Computed values

compound & space group & case & method & remark & result \\
\hline
B1 InP & - & phosphorus-site sulfur, 1 out of 16 & HSE & - & density of states within about 0.4 eV of the Fermi level 0.343 states/eV per atom \\
monoclinic ordered CdS₀.₇₅Te₀.₂₅ & Cm, No. 8 & - & HSEsol+SOC & - & lowest optical phonon at the zone centre (negative if imaginary) 33.12 cm⁻¹ \\
orthorhombic AuPdRhZr & Pmmm, No. 47 & neutral palladium vacancy, supercell of 32 atoms & HSE12s & doubtful: the average over energy may be far from the value at the Fermi level itself, and can even change the other way & density of states within about 0.4 eV of the Fermi level 0.302 states/eV per atom \\
P2₁/m MoTe₂ (001) on top of R3̄m AgScO₂ (0001) & - & - & r²SCAN+rVV10 with HSE06 band edges & this method failed a lab check: a barrier's change between two metals on one substrate & electron barrier 2.94 eV; hole barrier 0.58 eV \\
film of R3̄m Bi (011̄2) on P6₂22 NbGe₂ (101̄0) & - & - & r²SCAN+rVV10 & - & work of separation 1.33 J/m²; shortest distance across 2.78 Å; contact potential 0.20 eV \\
cubic SnTiBa₂O₆ & Fm3̄m, No. 225 & - & r²SCAN & - & highest polar longitudinal frequency 689 cm-1 \\
hexagonal PtMg₂Si & P6₃/mmc, No. 194 & - & HSE06+D3 & - & formation energy -0.74 eV/atom \\
Ba3(PO4)2 & R-3m & K on Ba's site, site 6c at 0 0 0.21 & r²SCAN with HSE06 band edges & further charges may be stable & zero phonon line (electron capture at charge 0) 5.70 eV; relaxation energy (electron capture at charge 0) 1.40 eV; mean phonon energy (electron capture at charge 0) 72 meV; lower bound on the Huang Rhys factor (electron capture at charge 0) 19.3; classical barrier to nonradiative capture (electron capture at charge 0) 3.31 eV; emission peak if radiative (electron capture at charge 0) 4.30 eV \\
tetragonal CoYGe & P4/nmm, No. 129 & - & r²SCAN & - & electrons per atom (filled shells, Y 4d) 2.2; band centre from the Fermi level (filled shells, Y 4d) -2.28 eV; electrons per atom (filled shells, Co 3d) 7.8; band centre from the Fermi level (filled shells, Co 3d) -2.07 eV; electrons per atom (filled shells, Ge 4s) 1.4; band centre from the Fermi level (filled shells, Ge 4s) -9.13 eV \\
TaNb3Mo & Cm & - & r²SCAN & - & interband ε2 (3 eV) 18; interband ε2 (5 eV) 20 \\
2H-WSe₂ & - & tungsten vacancy & HSE & shallow levels aren't counted & highest stable charge 0 e; lowest stable charge -3 e \\
amorphous Sn65In21Zn14 oxide & - & - & r²SCAN+rVV10 & a learned potential made the glass & mean Born charge (In) 3.34 e; mean Born charge (O) -2.09 e; mean Born charge (Sn) 4.08 e; mean Born charge (Zn) 2.19 e \\
La2YO2 & I4/mmm & - & MACE-MPA-0 (machine-learned potential) & without LO-TO splitting & highest zone-center phonon frequency 382 cm-1 \\
A-type La₂O₃ & - & complex formed by lanthanum-site germanium and lanthanum-site hafnium & HSE & the host may rearrange around Ge_La–Hf_La(0); a level of Hf_La(0) may be missing & binding energy (positive if they attract) (between neutral defects) 2.67 eV \\
monoclinic BiK₂CsCl₆ & C2/c, No. 15 & - & r²SCAN+rVV10 & - & hole mass (normal to the ab plane) 4.2 m_e; hole mass (along a) 13 m_e; hole mass (along b) 17 m_e \\
orthorhombic Nb₄AlTe₄ & Pbam, No. 55 & - & r²SCAN+rVV10 & - & states at Fermi level with spin-orbit coupling 0.66 per eV per atom \\
triclinic Ga₂Rb₄S₅ & P1̄, No. 2 & - & r²SCAN+rVV10 & - & volume 28.6 Å³/atom \\
C5H4Cl2Cu3N3 & P21/m & - & r²SCAN + spin-orbit coupling & The undoped crystal's own electrons and holes change the coefficient by 10 μV/K or more up to 10¹⁸ per cm³ at 600 K and up to 10²⁰ at 900 K, and the second set's often at heavier doping and lower temperature too. Those values, of which some even have their sign reversed, hang on the gap, and on giving electrons and holes the same relaxation time. r2SCAN usually makes a gap too narrow. HSE06 gives these bands a gap of 2.11 eV; The holes are so heavy that they may hop rather than move in bands, which the calculation assumes & undoped Seebeck coefficient (best conducting, 600 K) -698 μV/K; undoped Seebeck coefficient (best conducting, 900 K) -533 μV/K; undoped Seebeck coefficient (second, 600 K) -528 μV/K; undoped Seebeck coefficient (second, 900 K) -322 μV/K \\
monoclinic TaMnSr₂O₆ & P2₁/c, No. 14 & 300 K & r²SCAN+U & - & frequency below which heat is carried (50%) 68 cm-1; frequency below which heat is carried (90%) 312 cm-1 \\
monoclinic PtGeSe₄ & C2/m, No. 12 & - & r²SCAN+rVV10 & - & energy above hull 0.0 meV/atom; cohesive energy 3.87 eV/atom; density 7.26 g/cm³; formation energy with spin-orbit coupling -0.370 eV/atom \\
rhombohedral ordered Ta₀.₅Nb₀.₅C & R3̄m, No. 166 & - & r²SCAN & - & formation energy -0.67 eV/atom \\
rhombohedral AlLiNa₂H₆ & R3̄, No. 148 & - & r²SCAN & - & calculated least direct gap 3.98 eV \\
tetragonal CeOAt & P4/nmm, No. 129 & - & r²SCAN+rVV10 & - & net magnetic moment 0.00 μB/atom \\
hexagonal Ba₃RuC₃N₃ & P6₃/m, No. 176 & - & r²SCAN & - & electrons per atom (filled shells, N 2p) 3.9; band centre from the Fermi level (filled shells, N 2p) -5.01 eV \\